| Formula | Space group | Method | V/N [Å³/atom] |
|---|---|---|---|
| ScRu₂Si | Fm-3m, cubic | DFT (r2SCAN) | 14.1 |